DFT results

orthorhombic Ag1 Sc1 Zr1 (Cmcm) by r2SCAN => elastic constant (C11) 113 GPa, elastic constant (C12) 81.9 GPa, elastic constant (C13) 50.6 GPa, elastic constant (C22) 135 GPa, elastic constant (C23) 67.4 GPa, elastic constant (C33) 138 GPa
orthorhombic Cd2 O1 S1 (Cmc2$_1$) by r2SCAN + SOC (remark: The undoped crystal's own electrons and holes change the coefficient by 10 μV/K or more up to 10¹⁸ per cm³ at 600 K and up to 10¹⁹ at 900 K, and the second set's often at heavier doping and lower temperature too. Those values, of which some even have their sign reversed, hang on the gap, and on giving electrons and holes the same relaxation time. r2SCAN usually makes a gap too narrow. HSE06 gives these bands a gap of 1.06 eV) => undoped conductivity over relaxation time (300 K) 0.00026 ×10¹⁸ per Ω m s, undoped conductivity over relaxation time (600 K) 0.071 ×10¹⁸ per Ω m s, undoped conductivity over relaxation time (900 K) 0.55 ×10¹⁸ per Ω m s
orthorhombic Cu2 Ge1 Se4 Sr1 (Ama2), magnesium dopant on a copper site (MgCu), at the chemical potential limit most favorable to the defect by r2SCAN with HSE06 band edges => formation energy with Fermi level in mid gap 0.90 eV
tetragonal Ag1 Al4 Au3 Ca2 (P$\bar{4}$m2) by r2SCAN (remark: metallic, and in good metals electrons carry most of the heat) => bulk over shear modulus 2.91, longitudinal sound speed 4.14 km/s, transverse sound speed 2.01 km/s, mean sound speed 2.26 km/s, Debye temperature 247 K, minimum lattice thermal conductivity 0.61 W/(m K)